DFT results

## CdCl2-type NiCl2 (R-3m)
r2SCAN+rVV10 results
net magnetic moment per f.u.: 0.00 μ_B